Simulation summary

Crystal	Space group	System	Method	Surface ionization potential [eV]
orthorhombic CdInSbTe	Pca2_1	(010) surface	r2SCAN+rVV10	5.08
orthorhombic ordered FeSe1.5S0.5	Pmn2_1	(120) surface, spin polarization neglected	r2SCAN+rVV10	4.95